DFT results

Zn8PdIr2 (Cmmm) by r2SCAN => unscreened Drude plasma frequency ħω_p 4.92 eV, lowest principal unscreened plasma frequency 4.24 eV, energy of the lowest-lying plasmon 14.36 eV, localized surface plasmon resonance quality factor −ε1/ε2 at 633 nm 0.49, solar energy absorption of an opaque layer 35 %, visible light transmittance of a 10 nm film 29 %